Calculated properties

Compound  Symmetry  Theory  Colour CIELAB (L*)  Colour CIELAB (a*)  Colour CIELAB (b*)  Colour CIELAB (C*)
tetragonal Sc2PdGa  P4/mmm  r²SCAN  72  0.00  6  6